## LuLaO3 (No. 187)
DFT-PBEsol results
reciprocal of the direction-averaged inverse hole effective mass: 1.743 m_e
Voigt–Reuss–Hill shear modulus: 39.31 GPa
aggregate Young's modulus Y (VRH): 105.4 GPa
elastic tensor component C11: 143.7 GPa
elastic tensor component C12: 94.12 GPa